Simulation summary

- Sn2GeSiO8 (C2): GGA-PBEsol cell volume V 379.3 Å³, number of formula units Z 2, volume per atom 15.81 Å³
- Ra2CaBr6 (I4/m): r2SCAN+rVV10 unit cell volume 609.8 Å³, number of atoms in the cell 18
- TiTaC (P3m1): PET-OMat-S (machine-learned potential) unit-cell volume 40.65 Å³, number of atoms in the cell 3
- Ca3YTiNb3O12 (Pc): r2SCAN meta-GGA cell volume V (40 atoms) 481.6 Å³, volume per atom 12.04 Å³
- InGa7Se7S (P3m1): rev-vdW-DF2 unit cell volume 402.2 Å³, number of atoms in the cell 16
- YTaO4 (Cmmm): r2SCAN meta-GGA conventional cell volume 159.4 Å³, number of atoms in the cell 12
- Sc4PAsBiSb (P2/m): SOGGA volume of the unit cell 173.7 Å³, number of atoms in the cell 8
- PtAl5 (P-3m1): WC volume of the unit cell 95.28 Å³, number of formula units Z 1
- Ga5C4 (P-1): r2SCAN meta-GGA unit cell volume 1115 Å³, number of formula units Z 8
- rutile MoO2 (P42/mnm): GGA-PBEsol cell volume V (Z = 2) 67.50 Å³
- Ti2Fe3Sb (P-3m1): GGA-PBEsol unit cell volume 78.00 Å³, number of formula units Z 1
- CeZrIn6 (P4/mmm): r2SCAN+rVV10 unit cell volume 189.1 Å³, number of atoms in the cell 8
- PtPd2In (P4/mmm): GGA-PBEsol volume of the conventional unit cell (Z = 1) 62.93 Å³
- Li4ZnO3 (Imm2): r2SCAN meta-GGA volume of the unit cell 149.4 Å³, number of formula units Z 2
- Ca2Rh3As (R-3m): r2SCAN+rVV10 unit cell volume (hexagonal axes) 311.4 Å³, number of formula units Z 3
- Li3AgAu2At6 (P31m): GGA-PBEsol unit cell volume 424.6 Å³, number of atoms in the cell 12